formula	space group	method	result
AuSr$_{2}$Sb	Fm$\bar{3}$m	PBEsol+D3	unit cell volume 463.6 Å³; number of atoms in the cell 16
cubic rubidium manganese fluoride	-	DFT-r2SCAN	volume of the conventional unit cell (5 atoms) 75.42 Å³; volume per atom 15.08 Å³